Bi1 F5 Tl2 (C2) was studied in DFT-r2SCAN, where its unit cell volume (16 atoms) equals 305.3 Å³ and its volume per atom equals 19.08 Å³.
Al2 La3 O9 Ru1 (P4/mmm) was studied in SevenNet-l3i5 (machine-learned potential), where its unit cell volume (Z = 1) equals 175.0 Å³.